Computed values

r2SCAN run on NbSr₂N₃ in C2/c, monoclinic finished: equilibrium volume at room temperature = 17.90 Å^3/atom, density at room temperature = 4.80 g cm⁻³, B_static = 77 GPa, volumetric elastic modulus at 0 K = 75 GPa, volumetric elastic modulus at room temperature = 73 GPa, heat capacity Cp at room temperature = 123.0 J/(mol K)
PBEsol+DMFT run on NiZr₄Si₄ in C2/m, monoclinic finished: Sommerfeld parameter γ = 13.734 mJ/(mol K²)
r2SCAN run on BaPtAsO6 in P312 finished: E_hull = 75 meV/atom, cohesive energy per atom = 4.60 eV per atom, total density of states (TDOS) at EF = 0.14 per eV per atom, unrenormalised electronic heat capacity coefficient = 2.97 mJ/(mol K²), ρ = 6.40 g cm⁻³, ΔEf with SOC = -1.542 eV per atom
r2SCAN+rVV10 run on Hg₂NaF₈ in C2/m, monoclinic finished: E_hull = 44 meV/atom, cohesive energy per atom = 2.40 eV per atom, total density of states (TDOS) at EF = 0.30 per eV per atom, unrenormalised electronic heat capacity coefficient = 7.8 mJ/(mol K²), ρ = 6.09 g cm⁻³, ΔEf with SOC = -1.535 eV per atom
PBEsol+DMFT run on InAu₂Ti in P4/mmm, tetragonal finished: Sommerfeld parameter γ = 13.896 mJ/(mol K²)
PBEsol+DMFT run on fluorite-type CoSi₂, +2.25% shear strain between [110] and [001] finished: Sommerfeld parameter γ = 2.577 mJ/(mol K²) [measured: unstrained CoSi2 (Fm-3m): Sommerfeld coefficient 3.69 mJ/(mol K²) (low-temperature specific heat)]
r2SCAN+rVV10 run on SnHgS in P2₁/m, monoclinic finished: isochoric heat capacity CV at T = 50 K = 41.7 J/(mol K), isochoric heat capacity CV at T = 100 K = 58.5 J/(mol K), isochoric heat capacity CV at T = 200 K = 69.3 J/(mol K), isochoric heat capacity CV at T = 298 K = 72.3 J/(mol K), isochoric heat capacity CV at T = 600 K = 74.1 J/(mol K), isochoric heat capacity CV at T = 1000 K = 74.7 J/(mol K)
r2SCAN run on CaY2Mg6 in P6/mmm finished: E_hull = 58 meV/atom, cohesive energy per atom = 2.35 eV per atom, total density of states (TDOS) at EF = 0.82 per eV per atom, unrenormalised electronic heat capacity coefficient = 17.28 mJ/(mol K²), ρ = 2.47 g cm⁻³